At the r2SCAN+rVV10 level, the Cs2ZrCl6(111) (Fm-3m)/InN(0001)A (P6_3mc) interface shows a work per unit area to separate the interface into two free surfaces of 0.835 J m⁻² and a closest atomic contact across the interface of 2.84 Å.